Calculated properties

crystal & space group & functional & result \\
\hline
Sr2TiAlO6 & Fm-3m & rMS-RPBEl & volume of the conventional unit cell 472.9 Å³; number of formula units Z 4 \\
TaNb2N & Cmmm & MS1 & unit cell volume 118.2 Å³; number of atoms in the cell 8; volume per atom 14.78 Å³ \\
Ag2P2S3Te3 & Cm & DFT-PBEsol & cell volume 471.6 Å³; number of atoms in the cell 20; volume per atom 23.58 Å³ \\
KBaGdWO6 & F-43m & r²SCAN+rVV10 & cell volume (Z = 4) 587.6 Å³; volume per atom 14.69 Å³ \\
Ti5Sn2S12 & P2/m & r²SCAN+rVV10 & volume of the conventional unit cell 405.8 Å³; number of atoms in the cell 19 \\
LaBrCl2 & P21/m & r²SCAN+rVV10 & cell volume 221.4 Å³; number of formula units Z 2; volume per atom 27.67 Å³ \\
In4PAs2Sb & I-4 & GFN1-xTB (tight binding) & unit cell volume 465.4 Å³; number of formula units Z 2 \\
MgIrRhAl & F-43m & DFT-PBEsol & unit-cell volume 220.6 Å³; number of atoms in the cell 16; volume per atom 13.79 Å³ \\
Li3BN2 & P21/c & DFT (r2SCAN) & conventional cell volume 222.5 Å³; number of atoms in the cell 24 \\
InF3·3H2O & Pc & r²SCAN+rVV10 & cell volume V 255.3 Å³; number of atoms in the cell 26; volume per atom 9.820 Å³ \\
Zn6SnSSe6 & R3m & DFT-PBEsol & unit cell volume (hexagonal axes, Z = 3) 985.6 Å³ \\
ZrTi6Sn3Si & R3m & DFT (r2SCAN) & unit cell volume (hexagonal axes, 33 atoms) 608.1 Å³; volume per atom 18.43 Å³ \\
layered perovskite Sr2RuO4 & I4/mmm & PET-OMat-S (machine-learned potential) & unit cell volume (14 atoms) 195.9 Å³ \\
In2BiF & P4/nmm & PBE+D3(BJ) & volume of the unit cell 203.9 Å³; number of formula units Z 2 \\
Fe3Ge & Pm-3n & DFT-PBEsol & conventional cell volume (Z = 2) 93.30 Å³ \\
Cr2MnB2 & P4/mbm & DFT-PBE & unit cell volume (Z = 2) 88.70 Å³; volume per atom 8.870 Å³ \\
Y2HfTiO7 & Cm & DFT-PBE & volume of the conventional unit cell (22 atoms) 347.6 Å³; volume per atom 15.80 Å³ \\
CaHg2Zn2 & I4/mmm & DFT (r2SCAN) & cell volume (Z = 2) 217.8 Å³ \\
NaNCO & R3m & DFT-PBE & conventional cell volume (hexagonal axes) 178.3 Å³; number of formula units Z 3 \\
HfZrS4 & I-4m2 & DFT (r2SCAN) & volume of the conventional unit cell 286.2 Å³; number of formula units Z 2 \\
Li2SiS3 & Cmc2_1 & DFT-PBEsol & unit cell volume 461.8 Å³; number of formula units Z 4; volume per atom 19.24 Å³ \\
InAuSb2 & P3m1 & DFT-PBE & conventional cell volume (4 atoms) 133.7 Å³ \\
Hf3ZrCN3 & Pm-3m & SOGGA & unit cell volume (Z = 1) 92.74 Å³; volume per atom 11.59 Å³ \\
TaSe2 & R-3m & DFT (LDA) & volume of the conventional unit cell (hexagonal axes, 9 atoms) 188.1 Å³ \\
Na2PtO2 & Immm & hybrid DFT (HSE06) & volume of the conventional unit cell (10 atoms) 136.2 Å³; volume per atom 13.62 Å³ \\
MgDy & Pm-3m & DFT (r2SCAN) & cell volume 57.45 Å³; number of formula units Z 1 \\
KBiNb2O6 & I-42m & DFT-PBEsol & cell volume V 254.8 Å³; number of atoms in the cell 20 \\
Y4O4I3Br & Cm & HSE06+D3(BJ) & unit cell volume 526.7 Å³; number of formula units Z 2 \\
Tm2Mo2O7 & P1 & r²SCAN+U & volume of the unit cell (Z = 2) 268.6 Å³ \\
TiFe2B4 & Immm & DFT (r2SCAN) & unit-cell volume 116.6 Å³; number of formula units Z 2; volume per atom 8.330 Å³ \\
Cs3Rb5O4 & R3m & DFT-PBEsol & cell volume V (hexagonal axes) 1165 Å³; number of atoms in the cell 36 \\
Nb2Se3Te & P3m1 & PBE+D3(BJ) & conventional cell volume 260.0 Å³; number of formula units Z 2 \\